Simulation summary

PBEsol predicts that CuAu-ordered InGaSb2 has a ΔE relative to R-3m of -103.7 meV atom⁻¹.
PET-OMat-S (machine-learned potential) predicts that hexagonal selenium disulphide (space group P63/mmc, hexagonal) (remark: doubtful: it includes the strain energy of another functional's geometry) has a ΔE relative to R-3m of 293.2 meV atom⁻¹.